DFT results

r2SCAN+U predicts that FeInGaO4 (space group P2/m) has a cell volume V (14 atoms) of 166.2 Å³.
r2SCAN predicts that Rh3H8 (space group Pm-3m) has a cell volume V of 74.03 Å³, a number of formula units Z of 1 and a volume per atom of 6.730 Å³.